Simulation summary

[r2SCAN+rVV10] monolayer α-In2Se3 (octahedral In down) on TaSe2: unrelaxed work of separation = 0.253 J/m², spacing = 3.40 Å, work function of the contact = 5.61 eV, change of vacuum level on adding the sheet = -1.35 eV
[r2SCAN] monoclinic In₃Y₃Zn in C2/m: states at the Fermi level = 0.47 per eV per atom